r²SCAN predicts that SrZnB2O5 [C2, No. 5] has a vibrational contribution to the entropy at 50 K of 15.3 J/(mol K), a vibrational contribution to the entropy at 100 K of 48.6 J/(mol K), a vibrational contribution to the entropy at 200 K of 112.5 J/(mol K), a vibrational contribution to the entropy at 298 K of 164.7 J/(mol K), a vibrational contribution to the entropy at 600 K of 282.6 J/(mol K) and a vibrational contribution to the entropy at 1000 K of 384.3 J/(mol K).

r²SCAN, harmonic gives Zn4Ta2O9 [P-3c1, No. 165] (element: Zn) a first phonon band gap edge ratio from r2SCAN (upper/lower, 1 when there is no gap) of 1, a r2SCAN zero-point vibrational energy of 62.1 meV atom⁻¹, a S_vib(298 K, r2SCAN) of 324 J/(mol K), an average vibrational frequency of Zn (r2SCAN) of 167 cm-1, a ⟨F⟩_Zn (r²SCAN) of 133 N/m and a one-dimensional root-mean-square displacement of zinc at 0 K from r2SCAN of 0.0436 angstrom.

GGA-PBEsol predicts that Be4CdTe5 [I-4m2] has a frequency of the lowest Γ-point optical mode (negative values denote imaginary frequencies) of 38.64 cm-1, a mean clamped-ion dielectric constant of 7.895, a directionally averaged linear coefficient of thermal expansion (CTE) at 300 K of 6.673 ppm/K, a mean Gruneisen parameter ⟨γ⟩ (300 K) of 0.758, a Cp at 300 K of 216.0 J/(mol K) and an entropy at 298.15 K of 315.0 J/(mol K).

r²SCAN gives Hf2Co3Si4 [Pbcn, No. 60] an energy above the convex hull of 0.0 meV atom⁻¹, a cohesive energy per atom of 5.76 eV per atom, an electronic DOS g(EF) of 0.50 per eV per atom, a γ_band of 10.71 mJ/(mol K²), a density of 9.17 g/cc and an E_form (SOC) of -0.701 eV per atom.